Calculations on the (11-2) surface of Ac2MgHfTe6 in P21/c (slab: large) with r2SCAN+rVV10 yield an adsorption energy of CO by the try's functional of -1.02 eV.